First-principles data

r2SCAN+rVV10 gives monoclinic Pb₃SbBr₃ in P2₁/m an antimony electric field gradient (Vzz) of -3.96 ×10²¹ V/m², a (Vxx − Vyy)/Vzz at the Sb site of 0.41, an unsigned quadrupole coupling constant (QCC) of Sb of 51.9 MHz and a highest Sb NQR frequency of 15.1 MHz.
r2SCAN gives orthorhombic RbUNbO₆ in Imma a niobium electric field gradient (Vzz) of -7.91 ×10²¹ V/m², a (Vxx − Vyy)/Vzz at the Nb site of 0.13, an unsigned quadrupole coupling constant (QCC) of Nb of 61.2 MHz and a highest Nb NQR frequency of 10.2 MHz.
r2SCAN predicts that orthorhombic MoIrPt in Imm2 has a molybdenum electric field gradient (Vzz) of -2.79 ×10²¹ V/m², an unsigned quadrupole coupling constant (QCC) of Mo of 1.48 MHz and a highest Mo NQR frequency of 0.441 MHz.
r2SCAN predicts that orthorhombic BaCaMg₁₀ in Pmmm has a calcium electric field gradient (Vzz) of 0.83 ×10²¹ V/m², a (Vxx − Vyy)/Vzz at the Ca site of 0.04, an unsigned quadrupole coupling constant (QCC) of Ca of 0.823 MHz and a highest Ca NQR frequency of 0.176 MHz.